compound; symmetry; case; theory; remark; result
Sn7GeO16; Immm, #71; electron carriers; r2SCAN + spin-orbit coupling; -; "900 K Seebeck coefficient when doped to 1e+18 carriers per cubic centimeter -445 uV/K; 900 K Seebeck coefficient when doped to 1e+19 carriers per cubic centimeter -252 uV/K; 900 K Seebeck coefficient when doped to 1e+20 carriers per cubic centimeter -94 uV/K"
Sr2CaSbCl3; P4/mmm; -; hybrid DFT (HSE06); -; calculated bandgap energy 2.42 eV
double perovskite Sr2InTaO6; -; electron carriers; HSE06 + spin-orbit coupling; -; "maximum power factor per unit relaxation time (PF/τ) at 300 K 7.7 ×10¹⁰ W/(m K² s); maximum power factor per unit relaxation time (PF/τ) at 600 K 18 ×10¹⁰ W/(m K² s); maximum power factor per unit relaxation time (PF/τ) at 900 K 22 ×10¹⁰ W/(m K² s)"
Y2CSe; R-3m, #166; -; DFT (r2SCAN); -; "root-mean-square displacement of Y along one axis at 298 K 0.069 Å; root-mean-square displacement of C along one axis at 298 K 0.082 Å; root-mean-square displacement of Se along one axis at 298 K 0.072 Å"
Pt; R-3m, #166; -; DFT-PBEsol; without LO-TO splitting; highest Γ-point phonon frequency 167 cm-1
Ba3PdAl10O20; C2/m, #12; electron carriers; r2SCAN + spin-orbit coupling; The electrons are so heavy that they may hop rather than move in bands, which the calculation assumes; "300 K Seebeck coefficient when doped to 1e+18 carriers per cubic centimeter -732 uV/K; 300 K Seebeck coefficient when doped to 1e+19 carriers per cubic centimeter -534 uV/K; 300 K Seebeck coefficient when doped to 1e+20 carriers per cubic centimeter -334 uV/K; 300 K Seebeck coefficient when doped to 1e+21 carriers per cubic centimeter -118 uV/K"
C13H8BrI2NO; P-1, #2; -; r2SCAN+rVV10; -; "effective mass of holes at 9° to the ac-plane normal 1.2 m_e; m* of holes at 7° from the a-axis 5.2 m_e"
CaAl4; I4/mmm; -; DFT (r2SCAN); -; electronic density of states at the Fermi level N(E_F) 0.28 per eV per atom